Simulation summary

compound, space group, system, functional, remark, result
CCl₂GdSc, P3m1, -, r2SCAN+rVV10, -, shortest Sc–C bond length 2.41 Å; shortest Gd–C bond length 2.49 Å; shortest Sc–Cl bond length 2.61 Å; shortest Gd–Cl bond length 2.77 Å
Ca₂GePt, Amm2, -, r2SCAN, -, shortest Pt–Ge bond length 2.46 Å; shortest Ca–Ge bond length 2.97 Å; shortest Ca–Pt bond length 2.99 Å
AgScSrTe₃, C2/m, -, r2SCAN+rVV10, -, formation energy relative to the convex hull 56 meV/atom; E_coh 4.07 eV per atom; mass density 5.82 g/cm³; formation energy E_f calculated with spin–orbit coupling (SOC) -1.253 eV per atom
As₄Cd₂SiSn, I4̄, "V_Cd, 2c site at fractional coordinates (0, 0.5, 0.25), growth optimized for forming this defect", r2SCAN+rVV10 with HSE06 band edges, further charges may be stable, formation energy with the Fermi level at midgap 1.52 eV
NaBH4, P42/nmc, "interstitial Li, in equilibrium with the phases into which the crystal would decompose", r2SCAN with HSE06 band edges, further charges may be stable, defect formation energy of the +1 charge state for E_F at the valence band edge -3.76 eV; defect formation energy of the 0 charge state for E_F at the valence band edge 2.56 eV
Ag₃NiS₈Sb₃, R3̄m, -, r2SCAN, -, shortest Ni–S bond length 2.49 Å; shortest Ag–S bond length 2.68 Å; shortest Sb–S bond length 2.69 Å
Mg₅MoRh₆, Immm, -, r2SCAN, -, average Bader charge of Mg 1.59 e; average Bader charge of Mo 0.88 e; average Bader charge of Rh -1.47 e
NbB₂ (101̄1)/SiC (110) [F4̄3m] interface, -, -, r2SCAN+rVV10, this method failed a lab check: work of separation, separation work 3.04 J m⁻²
In (101)/YBO₃ (100) interface, -, -, r2SCAN+rVV10, this method failed a lab check: work of separation, separation work 0.83 J m⁻²
InRh₂Zn, P4/mmm, -, r2SCAN, -, "ħω_p,a 5.6 eV; plasma energy along the c axis 5.2 eV"
Au₂PtZn, P4mm, keeping the NiAu₂Zn lattice, r2SCAN, -, average nearest-neighbor distance 2.622 Å; average of the 12 shortest interatomic distances from the Pt site 2.746 Å
Ni₈V, I4/mmm, -, PBEsol, -, magnetic moment 0.1 Bohr magnetons per atom
CdCl₄Na₂, C2/m, -, PBEsol, -, theoretical band gap 3.3 eV
Ga₄RhSr₂Zn₃, P4̄m2, -, r2SCAN, -, real part ε_1 of the complex permittivity for 633 nm light -15; dielectric loss factor ε″ at 633 nm wavelength 14
RbKAs2S4, C2, -, r2SCAN+rVV10, -, heat of formation -0.7 eV per atom
Co₂NiO₂₄P₆Ti₃, R3, -, r2SCAN+U, -, cell volume per atom 12 Å³/atom